Simulation summary

| Compound | Space group | Method | Remark | Magnetic moment [μB per formula unit] |
|---|---|---|---|---|
| EuGa$_2$Zn$_2$ | P4/nmm, tetragonal | PBEsol | another spin order may be lower | 6.83 |
| ZrNbMn2 | P4/mmm | r2SCAN+SOC | other calculations of this phase find no net moment | 0.6 |
| CsF$_5$Tc | Pmc2$_1$, orthorhombic | r2SCAN | - | 0.00 |
| Mo$_2$S$_3$ (dimolybdenum trisulfide) | P2$_1$/m, monoclinic | r2SCAN+rVV10 | - | 0.17 |
| B20 CoGe | P213 | r2SCAN | the magnetic order is undecided | 0.00 |
| BaRhAsO6 | P312 | HISS | other calculations of this phase find no net moment | 2.00 |
| AuNa$_2$Sb | Cmcm, orthorhombic | HSE06 | - | 0.00 |
| PbTi2O5 | Pmmn | r2SCANh | - | 0.00 |